formula, symmetry, case, method, acceptor-related emission peak energy [eV], defect formation energy at mid-gap under the most favorable growth conditions [eV]
Li7Ba6Cu3MgGe4Si2S24, P2, P on S's site, "the study of a defect (r2SCAN, against HSE06's band edges)", 1.13, 1.38